Calculated properties

| formula | symmetry | case | method | remark | result |
|---|---|---|---|---|---|
| Hf$_{2}$ZnSb | P2$_{1}$/m, monoclinic | - | r²SCAN | - | unscreened plasma energy of free electrons 3.72 eV; least unscreened plasma energy over polarisations 2.85 eV; lowest plasmon 17.25 eV; sunlight absorbed by an opaque piece 50 %; daylight through a 10 nm film 28 %; width of hyperbolic range 0.00 eV |
| cubic Co$_{2}$MnSi(110) contact on orthorhombic Sc$_{2}$Te$_{3}$(001) | - | - | r2SCAN+rVV10 with HSE06 band edges | this method failed a lab check: a barrier's change between two metals on one substrate | electron barrier 0.11 eV; hole barrier 0.22 eV |
| Rb$_{2}$CeMnO$_{4}$ | P2/m, monoclinic | - | r2SCAN+U | - | elastic constant (C46) -5.1 GPa |
| orthorhombic HfSi(001) on top of orthorhombic AuSn$_{4}$(001) | - | - | r2SCAN+rVV10 | - | work of separation 1.89 J/m²; shortest distance across 2.57 Å; contact potential -0.614 eV |
| Co$_{7}$NiSi$_{16}$ | Fm$\bar{3}$m, cubic | - | r²SCAN | - | states at the Fermi level per eV per atom of its element (Co 3d) 0.41; states at the Fermi level per eV per atom of its element (Ni 3d) 0.16; states at the Fermi level per eV per atom of its element (Si 3p) 0.20 |
| Nb$_{6}$NiSn$_{2}$ | P$\bar{6}$2m, hexagonal | - | r²SCAN | - | wavelength (dip in reflectance) 430 nm; reflectance (dip in reflectance) 49 % |
| Ba$_{6}$SnO$_{8}$ | Fm$\bar{3}$m, cubic | - | PBEsol | - | shear modulus (Hill average) 37.50 GPa; Young's modulus (Hill average) 97.21 GPa; elastic constant C11 136.4 GPa; elastic constant C12 51.01 GPa; elastic constant C44 34.39 GPa |
| PtCu$_{2}$AuZn$_{4}$ | Pmm2, orthorhombic | - | r²SCAN | - | nearest neighbours (Cu–Zn) 2.62 Å; nearest neighbours (Pt–Zn) 2.64 Å; nearest neighbours (Au–Zn) 2.67 Å |
| AgCuInF$_{6}$ | C2/c, monoclinic | - | r²SCAN | - | volume 14.7 Å³ per atom |
| vertical CF/Mo$_{0.25}$W$_{0.75}$Se$_{2}$ heterostructure of monolayers | - | - | r2SCAN+rVV10 | - | binding energy 15.1 meV/Å²; spacing 3.12 Å |
| C$_{8}$H$_{12}$FN$_{7}$O$_{3}$ | P$\bar{1}$, triclinic | - | r2SCAN+rVV10 shifted to the HSE06 gap | - | refractive index at long wavelengths 1.76; electronic permittivity 3.10; refractive index at 589 nm 1.81; birefringence at long wavelengths 0.447; birefringence at 589 nm 0.498; Abbe number 23 |
| RhSbSe3 | Pnma | - | r²SCAN | - | electron mass (along c) 0.50 m_e; electron mass (along a) 0.66 m_e; electron mass (along b) 0.82 m_e |
| Bi(SO$_{4}$)F | C2/m, monoclinic | - | r²SCAN | - | formation energy -1.67 eV per atom |
| TiCoP | Pnma, orthorhombic | (010)-oriented surface, 3.5 Å thick | r²SCAN | - | mean distance to the nearest neighbour 2.275 Å; distance between the film's outermost nuclei 2.248 Å; shortest distance between two atoms 2.224 Å |
| PtAu3Ga2 | Cmc21 | - | r²SCAN | - | states at Fermi level with spin-orbit coupling 0.28 per eV per atom |
| Nb$_{2}$CdCl$_{6}$ | C2/m, monoclinic | - | r2SCAN+D3(BJ) | - | lowest optical phonon at the zone centre (negative if imaginary) 57.01 cm⁻¹ |
| scheelite-type LaAsO$_{4}$ | - | arsenic vacancy (V$_{As}$), growth conditions giving the lowest defect formation energy | r2SCAN with HSE06 band edges | further charges may be stable | formation energy with Fermi level at valence band top (charge +3) 0.33 eV; formation energy with Fermi level at valence band top (charge +2) 1.24 eV; formation energy with Fermi level at valence band top (charge +1) 3.41 eV; formation energy with Fermi level at valence band top (charge 0) 6.03 eV; formation energy with Fermi level at valence band top (charge -1) 9.02 eV; formation energy with Fermi level at valence band top (charge -2) 11.95 eV |
| HfNiSb | F$\bar{4}$3m, cubic | - | r²SCAN | - | colour CIELAB (L*) 68; colour CIELAB (a*) -1; colour CIELAB (b*) -7; colour CIELAB (C*) 7 |
| Sc$_{6}$SiBi$_{2}$ | P$\bar{6}$2m, hexagonal | - | r²SCAN | - | interband ε2 (0.5 eV) 35; interband ε2 (0.75 eV) 24; interband ε2 (1 eV) 19; interband ε2 (1.25 eV) 16; interband ε2 (1.5 eV) 17; interband ε2 (2 eV) 14 |
| SrMg$_{2}$N$_{2}$ | Pnma, orthorhombic | - | HSE06 | - | theoretical band gap 3.15 eV |
| Ag$_{3}$GeF$_{7}$ | Cm, monoclinic | - | r²SCAN | - | gap slope with pressure -32.3 meV/GPa; theoretical gap slope with log volume 1.30 eV; theoretical least direct gap slope with log volume 1.08 eV; hydrostatic bulk modulus 40.3 GPa |
| Ba$_{4}$SeS$_{3}$ | P2/m, monoclinic | - | r2SCAN+rVV10 shifted to the HSE06 gap | - | refractive index at long wavelengths 2.16; electronic permittivity 4.67; refractive index at 589 nm 2.27; birefringence at long wavelengths 0.081; birefringence at 589 nm 0.131; onset of direct absorption at 1 per μm 2.97 eV |
| amorphous La2Hf2O7 | - | Zr on Hf's site, mean over sites | HSE06 | this method failed its lab check; a learned potential made the glass; the carrier often lies away from the defect | transition level above valence band (+1/0) 0.76 eV; transition level below conduction band (+1/0) 4.57 eV |
| Cd2Zn2TeSe3 | C2 | - | r2SCAN+rVV10 | - | formation energy -0.70 eV per atom |
| Mg2InSn | P4/mmm | - | r²SCAN | - | nearest neighbours (Mg–In) 3.16 Å; nearest neighbours (Mg–Sn) 3.16 Å |
| C$_{10}$H$_{17}$Br$_{2}$N$_{3}$ | P2$_{1}$, monoclinic | - | r2SCAN+rVV10 | - | elastic constant (C44) 6.7 GPa; elastic constant (C55) 4.6 GPa; elastic constant (C66) 4.8 GPa; elastic constant (C15) -0.7 GPa; elastic constant (C25) 0.5 GPa; elastic constant (C35) -2.3 GPa |
| defect chalcopyrite ZnIn$_{2}$Te$_{4}$(100) on top of cubic BP(100) | - | - | r2SCAN+rVV10 | - | shortest distance across 2.21 Å; interface dipole -0.13 eV |
| LaAsTe | Pnma, orthorhombic | (001)-oriented surface, LaTe-terminated, with As beneath, from the bulk band edges | r2SCAN+rVV10 | - | surface electron affinity 3.86 eV |
| Ga$_{2}$GeO$_{5}$ | Pnnm, orthorhombic | - | r²SCAN | - | percent change of axes for 1 percent of volume (a) 0.48; percent change of axes for 1 percent of volume (b) 0.34; percent change of axes for 1 percent of volume (c) 0.18 |
| SrGeF | - | film, in (11$\bar{2}$0) orientation,, ca. 8 Å thick, in the ordered crystal's own setting | PBEsol | - | electron affinity 2.93 eV |
| MnSnS$_{2}$ | R$\bar{3}$m, rhombohedral | - | r²SCAN | - | states at Fermi level with spin-orbit coupling 0.45 per eV per atom |
| Ag$_{3}$Au$_{2}$Sn | Fddd, orthorhombic | - | r²SCAN | - | electrons per atom (filled shells, Sn 5p) 3.1; band centre from the Fermi level (filled shells, Sn 5p) -3.80 eV |